{"formula": "Cs4Tl4Te4SeS", "sg": "P-1", "xc": "PBEsol", "volume of the unit cell [Å³]": 577.4, "number of formula units Z": 1}
{"formula": "cubic CdMgS2", "sg": "F-43m", "xc": "r²SCAN+rVV10", "volume of the unit cell [Å³]": 1520, "number of formula units Z": 16, "volume per atom [Å³]": 23.75}
{"formula": "hexagonal TlCdSm", "sg": "P6_3/mmc", "xc": "r²SCAN", "volume of the unit cell (6 atoms) [Å³]": 156.2}
{"formula": "NbNi2Si2", "sg": "I4/mmm", "xc": "MACE-MPA-0 (machine-learned potential)", "volume of the unit cell (10 atoms) [Å³]": 128.7}
{"formula": "tetragonal RhTa", "sg": "P4/nmm", "xc": "vdW-DF3-opt1", "volume of the unit cell [Å³]": 63.50, "number of atoms in the cell": 4, "volume per atom [Å³]": 15.88}
{"formula": "rhombohedral Ta3ZrBa4O12", "sg": "R-3m", "xc": "r²SCAN", "volume of the unit cell (hexagonal axes) [Å³]": 887.9, "number of formula units Z": 3, "volume per atom [Å³]": 14.80}
{"formula": "orthorhombic CdMgSe2", "sg": "Aem2", "xc": "PBEsol", "volume of the unit cell (32 atoms) [Å³]": 868.8}
{"formula": "monoclinic Sn4Ag2Ni", "sg": "C2/m", "xc": "PET-OMat-S (machine-learned potential)", "volume of the unit cell (Z = 2) [Å³]": 307.8}
{"formula": "rhombohedral La4Sr2BaO9", "sg": "R3", "xc": "PBEsol", "volume of the unit cell (hexagonal axes) [Å³]": 886.1, "number of atoms in the cell": 48}
{"formula": "hexagonal Ir3CoU2", "sg": "P6_3/mmc", "xc": "r²SCAN", "volume of the unit cell [Å³]": 206.2, "number of atoms in the cell": 12, "volume per atom [Å³]": 17.18}
{"formula": "rhombohedral Pt4PdS8", "sg": "R-3m", "xc": "r²SCAN", "volume of the unit cell (hexagonal axes) [Å³]": 766.0, "number of formula units Z": 3, "volume per atom [Å³]": 19.64}
{"formula": "orthorhombic Zn2CuLaGe", "sg": "Fmm2", "xc": "PBEsol", "volume of the unit cell [Å³]": 364.4, "number of formula units Z": 4, "volume per atom [Å³]": 18.22}